Computed values

When TlZnPO4 [P21] is calculated with r2SCAN, the stiffness matrix element C44 is 23.9 GPa, the stiffness matrix element C55 is 20.1 GPa, the stiffness matrix element C66 is 16.3 GPa, the stiffness matrix element C15 is -3.1 GPa, the stiffness matrix element C25 is 4.9 GPa and the stiffness matrix element C35 is -4.0 GPa. We ran r2SCAN on CaBiO3 [R3] and found that its stiffness matrix element C15 is 3.4 GPa. When La4As3Se [I4/mmm] is calculated with r²SCAN+rVV10, the stiffness matrix element C11 is 175 GPa, the stiffness matrix element C12 is 23.0 GPa, the stiffness matrix element C13 is 23.1 GPa, the stiffness matrix element C33 is 175 GPa, the stiffness matrix element C44 is 30.2 GPa and the stiffness matrix element C66 is 30.5 GPa. We ran r2SCAN on ScMg2In4 [Cmmm] and found that its stiffness matrix element C11 is 74.4 GPa, its stiffness matrix element C12 is 43.8 GPa, its stiffness matrix element C13 is 40.1 GPa, its stiffness matrix element C22 is 91.4 GPa, its stiffness matrix element C23 is 26.9 GPa and its stiffness matrix element C33 is 83.4 GPa. We ran r2SCAN on FePt [Pmma] and found that its stiffness matrix element C11 is 343 GPa, its stiffness matrix element C12 is 124 GPa, its stiffness matrix element C13 is 141 GPa, its stiffness matrix element C22 is 415 GPa, its stiffness matrix element C23 is 143 GPa and its stiffness matrix element C33 is 345 GPa. When La4SbAsTe2 [P2/m] is calculated with r²SCAN+rVV10, the stiffness matrix element C44 is 51.9 GPa, the stiffness matrix element C55 is 51.2 GPa, the stiffness matrix element C66 is 36.6 GPa, the stiffness matrix element C15 is -22.5 GPa, the stiffness matrix element C25 is 22.8 GPa and the stiffness matrix element C35 is 0.0 GPa. When BaBiNbO6 [P-31c] is calculated with r2SCAN, the stiffness matrix element C11 is 177 GPa, the stiffness matrix element C12 is 102 GPa, the stiffness matrix element C13 is 45.8 GPa, the stiffness matrix element C33 is 80.9 GPa, the stiffness matrix element C44 is 28.9 GPa and the stiffness matrix element C15 is 14.7 GPa. When V2Cr2C3 [C2/m] is calculated with r2SCAN, the stiffness matrix element C11 is 380 GPa, the stiffness matrix element C12 is 118 GPa, the stiffness matrix element C13 is 95.6 GPa, the stiffness matrix element C22 is 404 GPa, the stiffness matrix element C23 is 92.0 GPa and the stiffness matrix element C33 is 414 GPa. When Ca2Zn2P3 [C2/m] is calculated with r2SCAN, the stiffness matrix element C11 is 136 GPa, the stiffness matrix element C12 is 27.8 GPa, the stiffness matrix element C13 is 34.7 GPa, the stiffness matrix element C22 is 149 GPa, the stiffness matrix element C23 is 41.1 GPa and the stiffness matrix element C33 is 129 GPa. When HoP5 [P21/m] is calculated with r2SCAN, the stiffness matrix element C44 is 41.4 GPa, the stiffness matrix element C55 is 45.9 GPa, the stiffness matrix element C66 is 45.7 GPa, the stiffness matrix element C15 is -16.2 GPa, the stiffness matrix element C25 is 1.0 GPa and the stiffness matrix element C35 is -14.1 GPa. We ran r2SCAN on antiperovskite Co3SnC and found that its stiffness matrix element C11 is 401 GPa, its stiffness matrix element C12 is 132 GPa and its stiffness matrix element C44 is 88.4 GPa. We ran r2SCAN on Hf2Ta2C3 [C2/m] and found that its stiffness matrix element C11 is 396 GPa, its stiffness matrix element C12 is 125 GPa, its stiffness matrix element C13 is 159 GPa, its stiffness matrix element C22 is 456 GPa, its stiffness matrix element C23 is 108 GPa and its stiffness matrix element C33 is 466 GPa. We ran r²SCAN+U on FeTi2(PO4)3 [R-3c] and found that its stiffness matrix element C11 is 248 GPa, its stiffness matrix element C12 is 116 GPa, its stiffness matrix element C13 is 97.5 GPa, its stiffness matrix element C33 is 196 GPa, its stiffness matrix element C44 is 63.2 GPa and its stiffness matrix element C14 is -3.7 GPa. We ran r2SCAN on Pb2EuAl3O8 [Pn-3m] and found that its stiffness matrix element C11 is 146 GPa, its stiffness matrix element C12 is 81.7 GPa and its stiffness matrix element C44 is 64.4 GPa. When Ti2MnPt9 [P4/mmm] is calculated with r2SCAN, the stiffness matrix element C11 is 349 GPa, the stiffness matrix element C12 is 191 GPa, the stiffness matrix element C13 is 193 GPa, the stiffness matrix element C33 is 347 GPa, the stiffness matrix element C44 is 127 GPa and the stiffness matrix element C66 is 130 GPa. When Y2Si [P-62m] is calculated with r2SCAN, the stiffness matrix element C11 is 131 GPa, the stiffness matrix element C12 is 38.8 GPa, the stiffness matrix element C13 is 47.1 GPa, the stiffness matrix element C33 is 104 GPa and the stiffness matrix element C44 is 53.5 GPa. We ran r2SCAN on Ca2(O2)F2 [C2/m] and found that its stiffness matrix element C46 is 15.9 GPa. When C2H3KS3 [P21/c] is calculated with r²SCAN+rVV10, the stiffness matrix element C44 is 6.3 GPa, the stiffness matrix element C55 is 4.6 GPa, the stiffness matrix element C66 is 5.4 GPa, the stiffness matrix element C15 is 1.8 GPa, the stiffness matrix element C25 is 0.3 GPa and the stiffness matrix element C35 is -1.9 GPa. When C15H19NO [P-1] is calculated with r²SCAN+rVV10, the stiffness matrix element C45 is -0.4 GPa, the stiffness matrix element C46 is 0.8 GPa and the stiffness matrix element C56 is -0.3 GPa. When Ba2PdSn3 [Fmmm] is calculated with r2SCAN, the stiffness matrix element C44 is 18.4 GPa, the stiffness matrix element C55 is 24.3 GPa and the stiffness matrix element C66 is 19.3 GPa. We ran r²SCAN+rVV10 on C9H15NO2 [P1] and found that its stiffness matrix element C45 is -1.0 GPa, its stiffness matrix element C46 is -0.2 GPa and its stiffness matrix element C56 is -1.7 GPa. When V2O3F3 [P1] is calculated with r²SCAN+U, the stiffness matrix element C11 is 91.8 GPa, the stiffness matrix element C12 is -37.7 GPa, the stiffness matrix element C13 is 18.4 GPa, the stiffness matrix element C22 is 84.1 GPa, the stiffness matrix element C23 is 28.9 GPa and the stiffness matrix element C33 is 129 GPa. We ran r2SCAN on Ba3Zn4Al4 [I-43m] and found that its stiffness matrix element C11 is 97.4 GPa, its stiffness matrix element C12 is 15.2 GPa and its stiffness matrix element C44 is 21.1 GPa. We ran r2SCAN on Sc2Co2Si [Immm] and found that its stiffness matrix element C11 is 201 GPa, its stiffness matrix element C12 is 103 GPa, its stiffness matrix element C13 is 82.6 GPa, its stiffness matrix element C22 is 271 GPa, its stiffness matrix element C23 is 63.0 GPa and its stiffness matrix element C33 is 171 GPa. When SrTi(BO3)2 [R-3] is calculated with r2SCAN, the stiffness matrix element C15 is -19.6 GPa. When Ba3InGaGe2 [Imm2] is calculated with r2SCAN, the stiffness matrix element C44 is 19.9 GPa, the stiffness matrix element C55 is 14.4 GPa and the stiffness matrix element C66 is 30.9 GPa. We ran r2SCAN on Pd3AgB [Amm2] and found that its stiffness matrix element C11 is 195 GPa, its stiffness matrix element C12 is 117 GPa, its stiffness matrix element C13 is 140 GPa, its stiffness matrix element C22 is 231 GPa, its stiffness matrix element C23 is 124 GPa and its stiffness matrix element C33 is 179 GPa. We ran r2SCAN on ZnSc2S4 thiospinel and found that its stiffness matrix element C11 is 119 GPa, its stiffness matrix element C12 is 63.7 GPa and its stiffness matrix element C44 is 45.0 GPa. We ran r2SCAN on YPdF6 [P-1] and found that its stiffness matrix element C44 is 39.6 GPa, its stiffness matrix element C55 is 27.3 GPa, its stiffness matrix element C66 is 22.8 GPa, its stiffness matrix element C14 is 15.0 GPa, its stiffness matrix element C15 is 3.2 GPa and its stiffness matrix element C16 is -2.8 GPa. When GdP5 [P21/m] is calculated with r2SCAN, the stiffness matrix element C46 is -6.7 GPa. When La2Zn4Ga3Ge [P-4m2] is calculated with r2SCAN, the stiffness matrix element C11 is 126 GPa, the stiffness matrix element C12 is 42.4 GPa, the stiffness matrix element C13 is 62.7 GPa, the stiffness matrix element C33 is 123 GPa and the stiffness matrix element C66 is 48.6 GPa. We ran r2SCAN on NdNiAl [P-62m] and found that its stiffness matrix element C11 is 120 GPa, its stiffness matrix element C12 is 57.8 GPa, its stiffness matrix element C13 is 73.9 GPa, its stiffness matrix element C33 is 147 GPa and its stiffness matrix element C44 is 50.7 GPa.